First-principles data

Task: estimate the r2SCAN+rVV10 result for orthorhombic CdTbCsSe3 (Cmcm).
Answer: square root of the per-axis mean-square displacement (MSD) of Cs at 298 K 0.155 Å, square root of the per-axis mean-square displacement (MSD) of Tb at 298 K 0.104 Å, square root of the per-axis mean-square displacement (MSD) of Cd at 298 K 0.120 Å and square root of the per-axis mean-square displacement (MSD) of Se at 298 K 0.109 Å

Task: estimate the DFT-r2SCAN result for trigonal Pd2TlS3 (P-3m1).
Answer: electron DOS effective mass 1.6 m₀, electron effective density of states (Nc) at 300 K 4.9e+19 cm⁻³, energy distance from the lowest conduction band to the next 0.30 eV, hole effective mass 0.54 m₀, hole density-of-states effective mass 1.8 m₀ and Nv at 300 K 6.1e+19 cm⁻³